First-principles data

TiTe (I4₁md) was studied in r²SCAN, where its min. optical phonon freq. at Γ (imag. as negative) equals 111.1 cm^-1.
Cd5HgSSe5 (P3m1) was studied in PET-MAD-S 1.6 (machine-learned potential), where its min. optical phonon freq. at Γ (imag. as negative) equals 21.05 cm^-1.
Within MACE-MPA-0 (machine-learned potential), Zr₂Ga (P6₃/mmc) is found to have a min. optical phonon freq. at Γ (imag. as negative) of 69.70 cm^-1.
ZrSnS₃Se (P3m1) was studied in optB88-vdW, where its min. optical phonon freq. at Γ (imag. as negative) equals 26.63 cm^-1.